formula & symmetry & case & method & remark & result & measured \\
\hline
Ba2BiTe4 & C2/m & - & r2SCAN+rVV10 & - & intraband plasma frequency 3.39 eV; rms electron group velocity at E$_{F}$ 6.99 ×10⁵ m/s; λ × ρ$_{0}$ 35.0 ×10⁻¹⁶ Ω m²; lowest free-carrier plasma energy 0.72 eV; maximum plasma frequency 4.24 eV; resistivity × MFP along the best axis 22.3 ×10⁻¹⁶ Ω m² & - \\
C7H12O4 & C2 & - & r2SCAN+rVV10 & - & electron density-of-states effective mass 8.6 mₑ; conduction band effective density of states N$_{c}$ at room temperature 6.3e+20 cm^-3; CB1–CB2 separation 0.08 eV; effective mass of holes 6.4 mₑ; density-of-states mass m$_{d}$* for holes 5.5 mₑ; N$_{v}$ at room temperature 3.2e+20 cm^-3 & - \\
Li4MnGeO6 & C2 & temperature: 300, mass of: Ge, mass: 207.2 & Boltzmann equation in the hybrid HSE06, with Ge's mass set to 207.2 & - & phonon ⟨Γ/ω⟩ at room temperature (HSE06, BTE, modified mass for one element) 3.55 %; κ$_{C}$/(κ$_{P}$ + κ$_{C}$) at room temperature (phonon BTE, HSE06, mass substitution on one element) 9.65 %; proportion of heat-carrying phonon scattering due to 4-phonon interactions at room temperature (Peierls-Boltzmann equation, HSE06 hybrid functional, one element assigned a different mass) 9.2 %; median mean free path for heat conduction at room temperature from the phonon Boltzmann equation with HSE06 and a modified mass for one element 36.5 nm & - \\
galena (lead sulphide) & - & - & WC & - & calculated band gap 0.21 eV & band gap 0.42 eV (NaCl type) \\
NaBS2 & R-3c & B on S's site, site 18e at 0.88 0 0.25 & HSE06 hybrid DFT & - & charge-state transition level (-/2-) referenced to the VBM 3.38 eV; charge-state transition level (-/2-) under the CBM 0.12 eV & - \\
tetragonal TiScGe & #129 & - & AM05 & - & mean density of states in a window of roughly ±0.4 eV centred on E$_{F}$ 0.907 states/eV per atom & - \\
Zr4GaSb & P4/mcc & - & r2SCAN meta-GGA & - & interband contribution to ε$_{2}$ at 3 eV 14; interband contribution to ε$_{2}$ at 5 eV 9.5 & - \\
cubic triberyllium diphosphide & #198 & - & r2SCAN+rVV10 & - & bulk modulus 96 GPa & - \\
rhombohedral Ag$_{8}$SF$_{6}$ & #148 & ε$_{biax}$ = +1.5% in the (10-10) plane & r2SCANh+SOC & - & volume per atom 16.0 Å3/atom & - \\
monoclinic Nb$_{3}$Ti$_{5}$C$_{4}$ & #8 & neutral C vacancy (site 3 of 3), 24 atoms per supercell & r2SCAN meta-GGA & - & mean density of states in a window of roughly ±0.4 eV centred on E$_{F}$ 0.660 states/eV per atom & - \\
monoclinic Hf$_{2}$BaO$_{5}$ & #12 & Ba vacancy, 2a (0, 0, 0) & HSE06 hybrid DFT & further charges may be stable & charge-state transition level (2+/+) referenced to the VBM 0.42 eV; charge-state transition level (2+/+) under the CBM 4.69 eV; charge-state transition level (+/2-) referenced to the VBM 0.85 eV; charge-state transition level (+/2-) under the CBM 4.26 eV & - \\
RbLiCrO4 & P63 & - & r2SCAN meta-GGA & - & enthalpy of formation -2.16 eV/atom & - \\
trigonal AuCu$_{2}$Sc$_{3}$ & #164 & - & r2SCAN meta-GGA & - & L* 65; color coordinate a* 15; b* value 8; chroma (C*$_{ab}$) 17 & - \\
hexagonal EuCsTe$_{2}$ & #194 & ε_[0001] = +1.2%, uniaxial & PBEsol+SOC & - & mean density of states in a window of roughly ±0.2 eV centred on E$_{F}$ 1.411 states/eV per atom; largest single-site spin moment (m$_{max}$) 6.315 μ_B; largest magnitude of the atomic orbital moment μ$_{L}$ 0.629 μ_B & - \\
monoclinic C$_{12}$H$_{8}$FeN$_{2}$ & #11 & - & r2SCAN+rVV10 & - & bulk modulus 13 GPa & - \\
Co8N & Fm-3m & - & r2SCAN meta-GGA & - & interband contribution to ε$_{2}$ at 3 eV 18; interband contribution to ε$_{2}$ at 5 eV 6.9 & - \\
monoclinic BiLa$_{6}$As$_{3}$P$_{2}$ & #12 & - & r2SCAN+rVV10 & - & resistivity–mean free path product along the worst axis 374 ×10⁻¹⁶ Ω m² & - \\
HfNi4Zn & F-43m & (210) surface, no spin & r2SCAN meta-GGA & - & surface energy γ 2.39 J/m2 & - \\
orthorhombic PdRu$_{3}$Ti$_{4}$ & #47 & - & r2SCAN meta-GGA & - & net magnetization 0.00 μ_B/atom & - \\
monoclinic Cu$_{2}$Fr$_{2}$F$_{7}$ & #12 & - & HSE06 hybrid DFT & - & calculated direct band gap 1.05 eV; calculated E$_{g}$ (with SOC) 0.97 eV & - \\
monoclinic HfO2 & P21/c & interstitial Cr & r2SCAN with HSE06 band edges & - & number of unpaired electrons in the -2 charge state 2 & - \\
Y2NiAg & P4/mmm & - & r2SCAN meta-GGA & - & mean Bader charge on yttrium atoms 1.53 e; mean Bader charge on nickel atoms -1.69 e; mean Bader charge on silver atoms -1.37 e & - \\
hexagonal Ni$_{6}$CaP$_{4}$ & #187 & - & r2SCAN meta-GGA & - & bulk modulus 174 GPa & - \\
a-C$_{5}$Si$_{95}$ (density 2.349 g/cm³) & - & - & r2SCAN+rVV10 & a learned potential made the glass; this method failed its lab check; its conductivities tend to be low & κ$_{AF}$(300 K) 0.778 W/(m·K); thermal diffusivity α at room temperature 0.457 mm²/s & - \\
monoclinic TiCe$_{2}$Li$_{3}$Se$_{6}$ & #12 & - & r2SCAN meta-GGA & - & Li–Se nearest-neighbor distance 2.56 Å; Ti–Se nearest-neighbor distance 2.64 Å; Ce–Se nearest-neighbor distance 2.89 Å & - \\
tetragonal TlRb$_{4}$SbCl$_{12}$ & #123 & - & r2SCAN+rVV10 & - & 4p-projected electron count per Rb site in the occupied bands 6.0; rubidium 4p band centre (filled states only, valence band top at zero) -9.05 eV; 6s-projected electron count per Tl site in the occupied bands 1.0; thallium 6s band centre (filled states only, valence band top at zero) -5.69 eV; 6p-projected electron count per Tl site in the occupied bands 1.4; 5s-projected electron count per Sb site in the occupied bands 1.3 & - \\
rhombohedral Rh$_{3}$NiSc$_{2}$ & #166 & - & r2SCAN meta-GGA & - & intraband plasma frequency 3.57 eV; rms electron group velocity at E$_{F}$ 3.31 ×10⁵ m/s; λ × ρ$_{0}$ 13.8 ×10⁻¹⁶ Ω m²; lowest free-carrier plasma energy 3.54 eV; maximum plasma frequency 3.59 eV; resistivity × MFP along the best axis 13.8 ×10⁻¹⁶ Ω m² & - \\
Ca2SiF8 & C2/m & - & r2SCAN meta-GGA & - & Ca phonon band center 228 cm⁻¹; Si phonon band center 564 cm⁻¹; F phonon band center 335 cm⁻¹ & - \\
SrCF & C2/m & holes & HSE06 + SOC & The holes are so heavy that they may hop rather than move in bands, which the calculation assumes & Seebeck coefficient at 600 K and a carrier concentration of 1e+18 cm⁻³ 851 μV K⁻¹; Seebeck coefficient at 600 K and a carrier concentration of 1e+19 cm⁻³ 653 μV K⁻¹; Seebeck coefficient at 600 K and a carrier concentration of 1e+20 cm⁻³ 454 μV K⁻¹; Seebeck coefficient at 600 K and a carrier concentration of 1e+21 cm⁻³ 254 μV K⁻¹ & - \\
Mg2Ni6C & P4/mmm & - & r2SCAN meta-GGA & - & N_3d(E$_{F}$) of Ni in states/(eV·Ni atom) 0.15; N_2p(E$_{F}$) of C in states/(eV·C atom) 0.063 & - \\
orthorhombic Ir$_{2}$HfSc & #65 & - & r2SCAN meta-GGA & - & electrical resistivity at 300 K 14.4 micro-ohm cm & - \\
orthorhombic SnAuSc$_{4}$O & #63 & - & r2SCAN meta-GGA & - & 5p-projected electron count per Sn site in the occupied bands 3.5; occupied Sn 5p band center relative to the Fermi level -2.29 eV; 2p-projected electron count per O site in the occupied bands 4.9; occupied O 2p band center relative to the Fermi level -6.49 eV & - \\